Simulation summary

Formula & Symmetry & Theory & Ag-site V$_{zz}$ [×10²¹ V/m²] & EFG asymmetry parameter η at the Ag site & Rh-site V$_{zz}$ [×10²¹ V/m²] & EFG asymmetry parameter η at the Rh site & S-site V$_{zz}$ [×10²¹ V/m²] & EFG asymmetry parameter η at the S site \\
\hline
AgRh(SO4)2 & C2/m & r2SCAN & -4.77 & 0.46 & 2.20 & 0.22 & -2.79 & 0.14 \\